Task: estimate the PET-MAD-S 1.6+D3(BJ) (machine-learned potential) result for C8H8Br4 (P2_1/c).
Answer: conventional cell volume 520.4 Å³ and number of atoms in the cell 40

Task: estimate the r2SCAN+rVV10 result for Na2Ti(OH)6 (R-3).
Answer: conventional cell volume (hexagonal axes) 394.6 Å³, number of atoms in the cell 45 and volume per atom 8.770 Å³

Task: estimate the PET-OMat-S (machine-learned potential) result for IrRh2Ga3 (P4/mmm).
Answer: unit cell volume (Z = 1) 84.68 Å³

Q: What does DFT (r2SCAN) give for Ti4AlC3 (P6_3/mmc)?
A: The unit cell volume (16 atoms) is 192.8 Å³ and the volume per atom is 12.05 Å³.

Task: estimate the HSE12s result for Ba12AlZn2 (I4/m).
Answer: cell volume 1593 Å³ and number of atoms in the cell 30

Task: estimate the DFT (r2SCAN) result for Mn2NiSn (F-43m).
Answer: unit cell volume (Z = 4) 237.3 Å³ and volume per atom 14.83 Å³

Q: What does MACE-MPA-0 (machine-learned potential) give for Ba2AgAuAs2 (P-6m2)?
A: The cell volume (Z = 1) is 169.3 Å³ and the volume per atom is 28.21 Å³.

Q: What does hybrid DFT (HSE06) give for ZrTa5C4 (P3m1)?
A: The unit-cell volume is 135.3 Å³ and the number of formula units Z is 1.